[HSE06 hybrid DFT] Zr2N2Te in #194: volumetric mass density = 6.81 g cm⁻³, formation energy ΔEcp relative to the most competing phases = -65 meV atom⁻¹
[r2SCAN meta-GGA] PbTe3 in #123: volumetric mass density = 7.258 g cm⁻³, mean distance to the closest neighbouring atom = 3.218 Å, unit-cell parameter a = 4.551 Å, cell parameter along the c axis = 6.517 Å, average Pb-site bond length (6 nearest neighbors) = 3.232 Å
[r2SCAN meta-GGA] NaCuHfSe3 in #62: volumetric mass density = 6.39 g cm⁻³, formation energy ΔEcp relative to the most competing phases = 16 meV atom⁻¹, cohesive energy of the solid = 4.39 eV per atom
[r2SCAN+U] gallia in #15: volumetric mass density = 5.94 g cm⁻³ [experiment: Ga2O3 (α (corundum), R-3c): density 6.4762 g/cm³ (297 K, X-ray density)]
[r2SCAN+rVV10] Cd4TeS3 in #31: volumetric mass density = 5.15 g cm⁻³, formation energy ΔEcp relative to the most competing phases = 15 meV atom⁻¹, cohesive energy of the solid = 2.83 eV per atom
[r2SCAN+rVV10] TlBO3 in #62: volumetric mass density = 7.47 g cm⁻³, formation energy ΔEcp relative to the most competing phases = 49 meV atom⁻¹, cohesive energy of the solid = 5.15 eV per atom
[a learned potential] amorphous Ge40Si20Se31.2S8.8: specific mass = 3.918 g cm⁻³, atomic density = 37.976 atoms/nm³, average CN = 3.192
[r2SCAN+rVV10] KNa2Mg2H7 in #139: volumetric mass density = 1.57 g cm⁻³, formation energy ΔEcp relative to the most competing phases = 14 meV atom⁻¹, cohesive energy of the solid = 2.26 eV per atom
[r2SCAN meta-GGA] BaCrF7 in #14: volumetric mass density = 4.19 g cm⁻³, formation energy ΔEcp relative to the most competing phases = 18 meV atom⁻¹, cohesive energy of the solid = 4.32 eV per atom
[r2SCAN meta-GGA] Fe3Co2Rh3 in #166: volumetric mass density = 9.60 g cm⁻³, formation energy ΔEcp relative to the most competing phases = 29 meV atom⁻¹, cohesive energy of the solid = 5.12 eV per atom, DOS at the Fermi level = 0.55 per eV per atom
[r2SCAN+rVV10] Hf4C3Sb in #194: volumetric mass density = 12.30 g cm⁻³, formation energy ΔEcp relative to the most competing phases = 4 meV atom⁻¹, cohesive energy of the solid = 7.58 eV per atom, DOS at the Fermi level = 0.22 per eV per atom
[HSE06 hybrid DFT] Sn2HfO4 in #135: volumetric mass density = 6.572 g cm⁻³, mean distance to the closest neighbouring atom = 2.103 Å, unit-cell parameter a = 8.782 Å, cell parameter along the c axis = 6.289 Å, average Hf-site bond length (6 nearest neighbors) = 2.092 Å
[r2SCAN meta-GGA] Zn7Al in I4/mmm: volumetric mass density = 6.89 g cm⁻³
[r2SCAN+U] Na2Ni3O5 in #2: volumetric mass density = 5.13 g cm⁻³, formation energy ΔEcp relative to the most competing phases = 31 meV atom⁻¹
[r2SCAN+rVV10] glassy Al0.4Si0.4Ca0.2O1.01N0.39 (remark: a learned potential made the glass): specific mass = 2.87 g cm⁻³
[r2SCAN meta-GGA] VPd3 in Pm-3m: volumetric mass density = 10.52 g cm⁻³, formation energy ΔEcp relative to the most competing phases = 8 meV atom⁻¹, cohesive energy of the solid = 4.51 eV per atom